Computed values

1. TiO2 (#74): DFT (r2SCAN) E_f -3.3 eV atom⁻¹; vs experimental value: TiO2 (phase not stated): formation enthalpy -944.7 kJ/mol, or -3.264 eV/atom (298 K)
2. HfNbB3 (#63): r2SCAN+rVV10 calculated band gap E_g 0.0 eV
3. Tl2YCuTe3 (#194): r2SCAN+rVV10 bulk elastic modulus 39 GPa
4. U2BeC2 (#139): DFT (r2SCAN) largest atom-resolved magnetic moment 1.05 μ_B, magnetisation μ_0M 0.46 T, modulus of the electron spin polarization P(E_F) 59 %, energetic preference for ferromagnetism over the lowest-lying alternative ordering 6.4 meV per magnetic atom
5. SrMg2Sb2 (P-3m1): DFT (PBEsol) (remark: without LO-TO splitting) maximum zone-center phonon frequency (no LO-TO splitting) 238 cm-1
6. GaGeSe (#186): r2SCAN+rVV10 density 5.09 g/cm3, E_compound − E_competing phases 8 meV/atom, cohesive energy E_c 3.71 eV atom⁻¹
7. La3Al (#221): DFT (PBEsol) E_f -0.2 eV atom⁻¹
8. antifluorite Rb2S, (110) plane strained biaxially by -1.2%: DFT (PBEsol) calculated min. direct gap 2.468 eV